Calculated properties

Calculations on AcPdAs in P63/mmc with r2SCAN yield a hull distance of 0.0 meV/atom, a cohesive energy Ec of 4.86 eV per atom, an electronic density of states at the Fermi level N(EF) of 0.08 per eV per atom, a bare electronic specific heat coefficient γ of 0.54 mJ/(mol K²), a mass density of 9.34 g/cm3 and a formation energy with SOC of -1.361 eV per atom.
Calculations on Cr3Ni7 in C2/m with r2SCAN yield a hull distance of 33 meV/atom, a cohesive energy Ec of 4.27 eV per atom, an electronic density of states at the Fermi level N(EF) of 1.13 per eV per atom, a bare electronic specific heat coefficient γ of 26.7 mJ/(mol K²) and a mass density of 8.47 g/cm3.
Calculations on Ca2Co2SiN in Immm (-1% isotropic strain within the (010) plane) with PBEsol+DMFT yield a Sommerfeld coefficient γ of 11.106 mJ/(mol K²).
With r2SCAN+rVV10, we obtain for CsRb2PuCl5 in Immm a hull distance of 65 meV/atom, a cohesive energy Ec of 3.67 eV per atom, an electronic density of states at the Fermi level N(EF) of 0.14 per eV per atom, a bare electronic specific heat coefficient γ of 3.06 mJ/(mol K²), a mass density of 3.69 g/cm3 and a formation energy with SOC of -2.216 eV per atom.
Calculations on Mg4NiIn in Immm with r2SCAN yield a hull distance of 0.0 meV/atom, a cohesive energy Ec of 2.45 eV per atom, an electronic density of states at the Fermi level N(EF) of 0.29 per eV per atom, a bare electronic specific heat coefficient γ of 4.08 mJ/(mol K²) and a mass density of 3.72 g/cm3.
Calculations on GdYP2 in R-3m with r2SCAN yield a hull distance of 0.0 meV/atom, a cohesive energy Ec of 5.56 eV per atom, an electronic density of states at the Fermi level N(EF) of 0.06 per eV per atom, a bare electronic specific heat coefficient γ of 0.56 mJ/(mol K²) and a mass density of 5.49 g/cm3.
With r2SCAN, we obtain for FePd5Al2 in Pbam a hull distance of 46 meV/atom, a cohesive energy Ec of 4.65 eV per atom, an electronic density of states at the Fermi level N(EF) of 0.36 per eV per atom, a bare electronic specific heat coefficient γ of 6.80 mJ/(mol K²) and a mass density of 9.34 g/cm3.
With r2SCAN, we obtain for Mg3Pt2Zn2 in C2/m a hull distance of 105 meV/atom, a cohesive energy Ec of 3.32 eV per atom, an electronic density of states at the Fermi level N(EF) of 0.30 per eV per atom, a bare electronic specific heat coefficient γ of 4.97 mJ/(mol K²), a mass density of 8.99 g/cm3 and a formation energy with SOC of -0.523 eV per atom.
Calculations on D022 VPt3 in I4/mmm with PBEsol+DMFT yield a Sommerfeld coefficient γ of 16.164 mJ/(mol K²).
With PBEsol+DMFT, we obtain for Ru3Al2Si in Cmmm (+1.5% isotropic strain within the (100) plane) a Sommerfeld coefficient γ of 9.408 mJ/(mol K²).
With PBEsol+DMFT, we obtain for corundum-type V2O3 in R-3c (+1.12% shear deformation between [0001] and [11-20]) a Sommerfeld coefficient γ of 78.35 mJ/(mol K²).
Calculations on Mg6Zn2Al in Immm with r2SCAN yield a hull distance of 33 meV/atom, a cohesive energy Ec of 1.90 eV per atom, an electronic density of states at the Fermi level N(EF) of 0.34 per eV per atom, a bare electronic specific heat coefficient γ of 7.11 mJ/(mol K²) and a mass density of 2.79 g/cm3.